We ran r²SCAN+rVV10 on the (100) surface of BaAuNiSn2 [P4/nmm] (4.7 Å film) and found that its surface energy is 0.8 J/m2.

We ran r2SCAN on the C14 Os2Zr (0001) surface and found that its surface energy is 2.9 J/m2.

We ran r2SCAN on the TeO3 (301) surface [Im-3] (remark: may be polar) and found that its surface energy is 1.4 J/m2.

We ran r²SCAN+U on the CaTiMoAs3O12 (01-12) surface [R3c] and found that its surface energy is 0.6 J/m2.

We ran r2SCAN on the NbLi3Te4 (210) surface [P-43m] and found that its surface energy is 0.2 J/m2.

We ran r2SCAN on the Al2GaNa4Si3O12Cl (010) surface [Cc] (remark: perhaps lowered by a distortion) and found that its surface energy is 1.4 J/m2.

When the Pb3SeTe2 (010) surface [Pmmn] (9.5 Å thick layer) is calculated with PET-OMAD-S (machine-learned potential), the surface energy is 0.2 J/m2.

When the AlCo (11-20) surface [P3m1] (6.7 Å thick layer) is calculated with PET-OMat-S (machine-learned potential), the surface energy is 1.6 J/m2.

We ran r²SCAN+D4 on the (301) surface of Sb2TeSe2 [Pnma] and found that its surface energy is 0.2 J/m2.

We ran r2SCAN on the InZr6Sb (210) surface [Pm-3] and found that its surface energy is 1.6 J/m2.

We ran r2SCAN on the (107) surface of Ag2CdIn2S5 [I-42d] (remark: may be polar) and found that its surface energy is 0.5 J/m2.

We ran r2SCAN on the (11-2) surface of Sc4ZrAu5 [C2/m] and found that its surface energy is 1.3 J/m2.

We ran r²SCAN+rVV10 on the Be2CuBS4 (110) surface [I-4] and found that its surface energy is 1.2 J/m2.

We ran PBEsol on the Zn2CoSc3 (110) surface [P4/mmm] (4.5 Å thick layer) and found that its surface energy is 1.4 J/m2.

We ran PET-OMat-S (machine-learned potential) on the IrYb (110) surface [Pm-3m] (11.6 Å thick layer) and found that its surface energy is 1.4 J/m2.

We ran r²SCAN+D3(BJ)-ATM on the (110) surface of CaAgGa4 [C2/m] (10.2 Å film) (remark: doubtful: the cells may differ in a second way, such as a distortion that only some of them made, so their differences needn't come from the stated change) and found that its surface energy is 0.9 J/m2.

We ran r2SCAN on the Ir2MnTe6 (100) surface [C2/m] (Te-terminated, with Ir beneath) and found that its surface energy is 0.7 J/m2.

We ran r2SCAN on the BiPbBa2O6 (10-1) surface [C2/m] and found that its surface energy is 0.7 J/m2.

When the Ti(NH3)2(CH4)F4·H2O (10-1) surface [P1] is calculated with r²SCAN+rVV10, the surface energy is 0.1 J/m2.

We ran SevenNet-0 (machine-learned potential) on the (010) surface of K2BaCd2Te4 [C2/m] (9.2 Å film) and found that its surface energy is 0.2 J/m2.

When the TiMnGdNaO6 (001) surface [Pc] is calculated with r2SCAN, the surface energy is 1.4 J/m2.

When the NiCoFe2 (112) surface [P2/m] is calculated with r2SCAN, the surface energy is 2.4 J/m2.

When the IrMgBa2O6 (111) surface [Fm-3m] is calculated with r2SCAN, the surface energy is 1.2 J/m2.

We ran r²SCAN+rVV10 on the spinel CdY2S4 (110) surface [Fd-3m] (terminated by a half layer of Y, with S beneath) and found that its surface energy is 1.1 J/m2.

We ran HSE06 on the GaInCu2Se2Te2 (100) surface [C2] (14.7 Å thick layer) and found that its surface energy is 0.6 J/m2.

We ran PBEsol on the (130) surface of Sc3Te [Cmcm] and found that its surface energy is 1.1 J/m2.

When the Sc5SiS5 (010) surface [C2/m] (Sc5SiS5-terminated, with Sc5SiS5 beneath) is calculated with r2SCAN, the surface energy is 0.6 J/m2.

When the (001) surface of BiSc3S6 [P21/m] (ending in Sc over S) is calculated with r2SCAN, the surface energy is 0.7 J/m2.

When the Th2CN (001) surface [P4/mmm] is calculated with r2SCAN, the surface energy is 1.0 J/m2.

We ran r2SCAN on the Pd5Si (023) surface [C2/m] and found that its surface energy is 1.5 J/m2.

When the DyLaO2Cl2 (001) surface [P4mm] is calculated with r²SCAN+rVV10, the surface energy is 0.4 J/m2.

When the SnAg4Au (110) surface [Amm2] (7.7 Å thick layer) is calculated with HSE06 (remark: doubtful: it includes the strain energy of another functional's geometry), the surface energy is 0.6 J/m2.